DFT results

r²SCAN predicts that CrB (Cmcm) has a longest distance from Cr to its first shell of neighbours of 2.258 Å. r²SCAN gives Ti2Cr (Cmcm) a longest distance from Cr to its first shell of neighbours of 2.464 Å.